Simulation summary

Compound	Space group	Method	Result
HfTiCl8	P-1	rev-vdW-DF2	unit cell volume 513.7 Å³; number of atoms in the cell 20
monoclinic ZrHfI8	No. 3	SevenNet-0+D3(BJ) (machine-learned potential)	cell volume V 383.0 Å³; number of formula units Z 1; volume per atom 38.30 Å³
rock-salt CdTe	Fm-3m	PBEsol	unit cell volume (8 atoms) 216.0 Å³
tetragonal AlCa6SbO2	No. 123	r2SCAN	cell volume V (Z = 1) 221.8 Å³; volume per atom 22.18 Å³